Crystal, Symmetry, Case, Functional, Remark, Result
hafnium gallium carbide (Hf3GaC), Cmcm, -, r²SCAN, -, mean Bader charge (Hf) 1.34 e; mean Bader charge (Ga) -1.71 e; mean Bader charge (C) -2.32 e
MgAu5Ga, P4/mmm, -, r²SCAN, -, mean Bader charge (Mg) 1.66 e; mean Bader charge (Au) -0.49 e; mean Bader charge (Ga) 0.80 e
barium yttrium zirconium telluride (BaY2ZrTe6), P-31m, -, r²SCAN, -, formation energy -1.6 eV/atom
PdSe6I2, P-1, -, r²SCAN+rVV10, -, calculated least direct gap 0.72 eV; calculated band gap with spin-orbit coupling 0.71 eV
BaAu2, P6/mmm, -, HSE06 with spin–orbit coupling, -, "undoped conductivity over relaxation time (a, 300 K) 460 ×10¹⁸ per Ω m s; undoped conductivity over relaxation time (a, 600 K) 460 ×10¹⁸ per Ω m s; undoped conductivity over relaxation time (a, 900 K) 460 ×10¹⁸ per Ω m s; undoped conductivity over relaxation time (c, 300 K) 230 ×10¹⁸ per Ω m s; undoped conductivity over relaxation time (c, 600 K) 230 ×10¹⁸ per Ω m s; undoped conductivity over relaxation time (c, 900 K) 230 ×10¹⁸ per Ω m s"
ordered InTe0.5Se0.5, P-3m1, "free-standing 2D crystal, 2-layer", evGW0@r²SCAN, -, calculated band gap 2.1 eV
Ta3W on amorphous HfO2, -, -, r²SCAN, a learned potential made the glass, work function of the parted electrode 3.981 eV; unrelaxed work of separation 3.354 J/m²
strontium hafnium zirconium nitride (SrHfZr2N4), R3m, -, r²SCAN, -, plasma frequency 4.62 eV; rms Fermi velocity 6.93 ×10⁵ m/s; resistivity times mean free path 16.9 ×10⁻¹⁶ Ω m²; lowest plasma frequency 3.88 eV; highest plasma frequency 4.95 eV; resistivity times mean free path along best axis 14.2 ×10⁻¹⁶ Ω m²